DFT results

- FeCo3Al4 [P4/mmm]: r2SCAN meta-GGA shear modulus 119 GPa, Young's modulus 287 GPa, Poisson ratio 0.21, density 6.06 g/cm³, hydrostatic bulk modulus 162 GPa, universal anisotropy index 0.31
- NaMgAs [P4/nmm]: r2SCAN+rVV10 shear modulus 23 GPa, Young's modulus 58 GPa
- BiCuO2 [P21/m]: r2SCAN meta-GGA shear modulus 22 GPa, Young's modulus 58 GPa
- monoclinic S5 Sb2 Sr2 [P21/c]: r2SCAN+rVV10 shear modulus 16.2 GPa, Young's modulus 41.3 GPa, Poisson ratio 0.28, density 3.82 g/cm³, hydrostatic bulk modulus 30.3 GPa, universal anisotropy index 0.87